First-principles data

MgVOsIr (space group Pmma, no. 51) | r2SCAN meta-GGA | total magnetic moment: 0.00 μB/formula unit
Y2WN4 (space group I4/mmm) | r2SCAN meta-GGA | total magnetic moment: 0.00 μB/formula unit
Ni₂SiO₄ (space group Fd3̄m, no. 227) | r2SCAN+U+rVV10 | total magnetic moment: 0.00 μB/formula unit
SnTa₃S₆ (space group P6₃/mcm, no. 193) | r2SCAN meta-GGA | total magnetic moment: 0.00 μB/formula unit
Co6Pd2Sn3Sb (space group Pmm2) | DFT-LDA (remark: another spin order may be lower) | total magnetic moment: 4.19 μB/formula unit
Rb₃HgNp₃S₈ (space group C2/m, no. 12) | r2SCAN+rVV10 | total magnetic moment: 0.00 μB/formula unit
Ba₆P₂S₃ (space group P3̄m1, no. 164) | r2SCAN+rVV10 | total magnetic moment: 0.00 μB/formula unit
HfNb₅VN₇ (space group I4mm, no. 107) | DFT (PBEsol) (remark: another spin order may be lower) | total magnetic moment: 0.53 μB/formula unit